{"formula": "c-BN(110) deposited on tetragonal lanthanum oxytelluride (103)", "xc": "r2SCAN+rVV10", "separation work [J/m²]": 0.78, "minimum atom–atom distance between film and substrate [Å]": 1.42, "interface dipole potential [eV]": 0.94}
{"formula": "tetragonal zirconium silicon selenide (001) deposited on orthorhombic BaPd(010)", "xc": "r2SCAN+rVV10", "separation work [J/m²]": 0.94, "minimum atom–atom distance between film and substrate [Å]": 3.13, "Φ(ZrSiSe) − Φ(BaPd) [eV]": 2.75}
{"formula": "rhombohedral KHoS2(0001) deposited on orthorhombic barium zinc oxysulfide (011)", "xc": "r2SCAN+rVV10", "separation work [J/m²]": 0.80, "minimum atom–atom distance between film and substrate [Å]": 2.60, "interface dipole potential [eV]": -2.10}
{"formula": "hexagonal gallium nitride (10-10) deposited on tetragonal strontium peroxide (001)", "xc": "r2SCAN+rVV10", "separation work [J/m²]": 0.82, "minimum atom–atom distance between film and substrate [Å]": 1.98, "interface dipole potential [eV]": 1.61}
{"formula": "bcc molybdenum(110) deposited on fcc copper(111), coincidence cell 3", "xc": "r2SCAN+rVV10", "separation work [J/m²]": 4.06, "minimum atom–atom distance between film and substrate [Å]": 2.50, "Φ(Mo) − Φ(Cu) [eV]": -0.0539}
{"formula": "orthorhombic Ca3SiO(001) deposited on cubic lead telluride (110)", "xc": "r2SCAN+rVV10", "separation work [J/m²]": 1.30, "minimum atom–atom distance between film and substrate [Å]": 2.89, "interface dipole potential [eV]": -1.74}
{"formula": "cubic barium fluoride (110) deposited on chalcopyrite copper indium telluride (110)", "xc": "r2SCAN+rVV10", "separation work [J/m²]": 0.533, "minimum atom–atom distance between film and substrate [Å]": 2.16, "interface dipole potential [eV]": -1.54}
{"formula": "rhombohedral Bi2Te2Se(0001) deposited on trigonal tellurium(10-10)", "xc": "r2SCAN+rVV10", "separation work [J/m²]": 0.23, "minimum atom–atom distance between film and substrate [Å]": 3.53}
{"formula": "cubic ScPd3(111) deposited on tetragonal pentamolybdenum trisilicide (101)", "xc": "r2SCAN+rVV10", "separation work [J/m²]": 3.83, "minimum atom–atom distance between film and substrate [Å]": 2.41, "Φ(ScPd3) − Φ(Mo5Si3) [eV]": 0.01}
{"formula": "trigonal Co2AlSi2(11-20) deposited on tetragonal iron palladium (100), coincidence cell 2", "xc": "r2SCAN+rVV10", "separation work [J/m²]": 3.39, "minimum atom–atom distance between film and substrate [Å]": 2.27, "Φ(Co2AlSi2) − Φ(FePd) [eV]": 1.06}
{"formula": "rhombohedral lithium niobate (11-20) deposited on trigonal tellurium(10-10)", "xc": "r2SCAN+rVV10", "separation work [J/m²]": 0.30, "minimum atom–atom distance between film and substrate [Å]": 2.72, "interface dipole potential [eV]": 0.44}
{"formula": "P42/nmc ZrO2(100) on F-43m InP(110)", "xc": "r2SCAN+rVV10", "separation work [J/m²]": 0.698, "minimum atom–atom distance between film and substrate [Å]": 2.03, "interface dipole potential [eV]": -2.03}
{"formula": "tetragonal Ti5Te4(110) deposited on wolframite indium niobate (010)", "xc": "r2SCAN+rVV10", "remark": "this method failed a lab check: work of separation", "separation work [J/m²]": 1.12}
{"formula": "tetragonal InGaP2(100) [zincblende (110)] deposited on orthorhombic scandium(III) telluride (001)", "xc": "r2SCAN+rVV10", "separation work [J/m²]": 1.05, "minimum atom–atom distance between film and substrate [Å]": 2.67, "interface dipole potential [eV]": 0.29}
{"formula": "Fm-3m Au(100) on C2/m Ga2O3(100)", "xc": "r2SCAN+rVV10", "remark": "this method failed a lab check: work of separation", "separation work [J/m²]": 0.69}
{"formula": "R3m GeTe(11-20) on P63/mmc SrIn2P2(0001)", "xc": "r2SCAN+rVV10", "separation work [J/m²]": 1.24, "minimum atom–atom distance between film and substrate [Å]": 2.68}
{"formula": "Cmcm Al2TiO5(010) on F-43m GaAs(110)", "xc": "r2SCAN+rVV10", "separation work [J/m²]": 0.25, "minimum atom–atom distance between film and substrate [Å]": 1.96, "interface dipole potential [eV]": 0.33}
{"formula": "C15 YRh2(110) deposited on cubic lanthanum hafnate (110)", "xc": "r2SCAN+rVV10", "remark": "this method failed a lab check: work of separation", "separation work [J/m²]": 1.34}
{"formula": "cubic SrTl(111) deposited on hexagonal Pd2Ge(11-21)", "xc": "r2SCAN+rVV10", "separation work [J/m²]": 1.82, "minimum atom–atom distance between film and substrate [Å]": 2.82, "Φ(SrTl) − Φ(Pd2Ge) [eV]": -2.05}
{"formula": "tetragonal tin dioxide (101) deposited on hexagonal molybdenum diselenide (0001)", "xc": "r2SCAN+rVV10", "separation work [J/m²]": 0.492, "minimum atom–atom distance between film and substrate [Å]": 2.88, "interface dipole potential [eV]": 0.773}
{"formula": "P63/mmc BN(0001) on P-3m1 CaZn2As2(0001)", "xc": "r2SCAN+rVV10", "separation work [J/m²]": 0.473, "minimum atom–atom distance between film and substrate [Å]": 2.75, "interface dipole potential [eV]": -0.978}
{"formula": "Pm-3m TmMg(100) on Pm-3m NiAl(110)", "xc": "r2SCAN+rVV10", "separation work [J/m²]": 2.75, "minimum atom–atom distance between film and substrate [Å]": 2.59, "Φ(TmMg) − Φ(NiAl) [eV]": -1.75}
{"formula": "α-BiTaO4(010) deposited on orthorhombic lanthanum ferrite (110)", "xc": "r2SCAN+rVV10", "separation work [J/m²]": 1.19, "minimum atom–atom distance between film and substrate [Å]": 2.29, "interface dipole potential [eV]": -0.742}
{"formula": "Pm-3m ScPd3(111) on R-3m PdCoO2(0001)", "xc": "r2SCAN+rVV10", "separation work [J/m²]": 4.45, "minimum atom–atom distance between film and substrate [Å]": 2.73, "Φ(ScPd3) − Φ(PdCoO2) [eV]": -0.01}